DFT results

crystal  space group  functional  onset of direct absorption at 1 per μm [eV]  computed onset above band gap [eV]  onset of direct absorption at 10 per μm [eV]  direct absorption at 589 nm [per μm]  efficiency of an ideal solar cell 0.5 μm thick by direct absorption [%]
Bi₂O₉SrTa₂  Cmc2₁, orthorhombic  r2SCAN+rVV10 shifted to the HSE06 gap  4.19  0.61  4.51  0.00  0.3
Cl₆GaK₂Y  R3, rhombohedral  r2SCAN+rVV10 shifted to the HSE06 gap  4.71  0.05  4.84  0.00  0.0
Ba₂O₅RbSb  Immm, orthorhombic  r2SCAN shifted to the HSE06 gap  4.96  0.74  5.33  0.00  0.0
K2CaMgBr6  P21/c  r2SCAN+rVV10 shifted to the HSE06 gap  5.71  0.02  6.20  0.00  0.0
Cl₆MgRbTl  P312, trigonal  r2SCAN+rVV10 shifted to the HSE06 gap  3.79  0.08  4.07  0.00  0.3
CmAt3  R-3  r2SCAN+rVV10 shifted to the HSE06 gap  3.72  0.46  3.89  0.00  0.5
Cs2UBr2Cl4  I4/mmm  r2SCAN+U shifted to the HSE06 gap  4.25  1.06  5.56  0.00  0.4
AgAuBr₂  C2/m, monoclinic  r2SCAN+rVV10 shifted to the HSE06 gap  2.95  0.18  3.48  0.00  4.9
C₉H₄Cl₃IO  P1̄, triclinic  r2SCAN+rVV10 shifted to the HSE06 gap  4.41  0.05  4.70  0.00  0.0
K₃S₃Si  C2/m, monoclinic  r2SCAN+rVV10 shifted to the HSE06 gap  4.26  0.25  4.68  0.00  0.0
Mn₂O₁₄P₄Si  C2/c, monoclinic  r2SCAN+U shifted to the HSE06 gap  6.59  1.13  8.25  0.00  0.0
AsGeS  Pnna, orthorhombic  r2SCAN+rVV10 shifted to the HSE06 gap  2.78  0.19  2.90  0.00  6.8
Ba3ZnNb2O9  P-3m1  r2SCAN shifted to the HSE06 gap  4.65  0.30  4.81  0.00  0.0
B₂P₂Rb₂S₉  Pmn2₁, orthorhombic  r2SCAN+rVV10 shifted to the HSE06 gap  3.79  0.28  4.71  0.00  0.5
C₈H₇BF₃K  Pca2₁, orthorhombic  r2SCAN+rVV10 shifted to the HSE06 gap  4.19  0.07  4.26  0.00  0.0
C₈KO₈Y  P4/mcc, tetragonal  r2SCAN shifted to the HSE06 gap  4.01  0.30  4.80  0.00  0.0
C₁₆H₁₆N₂O₄Zn  P2/c, monoclinic  r2SCAN+rVV10 shifted to the HSE06 gap  3.70  0.10  3.99  0.00  0.4
CuO₅SrTe  C2/c, monoclinic  r2SCAN shifted to the HSE06 gap  3.26  0.10  3.38  0.00  2.4
BaF₇NaZr  Pnma, orthorhombic  r2SCAN shifted to the HSE06 gap  8.71  0.14  9.39  0.00  0.0
Fe₄La₃O₁₂Y  Pm, monoclinic  r2SCAN+U shifted to the HSE06 gap  3.74  0.10  3.95  0.00  0.5
KNiH₉C₂O₁₀  P1̄, triclinic  r2SCAN+U shifted to the HSE06 gap  6.34  0.43  7.64  0.00  0.0
Br₇CsHg₃  C2/m, monoclinic  r2SCAN+rVV10 shifted to the HSE06 gap  2.95  0.21  3.70  0.00  4.7
C₁₀H₈O₆Zn  C2/c, monoclinic  r2SCAN+rVV10 shifted to the HSE06 gap  3.43  0.03  3.44  0.00  1.4
Li₄O₆SnV  C2, monoclinic  r2SCAN+U shifted to the HSE06 gap  3.03  0.11  3.14  0.00  3.0